Simulation summary

Crystal	Symmetry	Theory	Remark	Fraction of the Wulff shape covered by the predominant {hkl} family [%]
Mn2Co3Si	P-3m1	r2SCAN	46% if the elements aren't told apart	29
Ca3LaO4	C2/m	r2SCAN	64% if the elements aren't told apart	42
Ti3VC4	Cmmm	r2SCAN	100% if the elements aren't told apart	68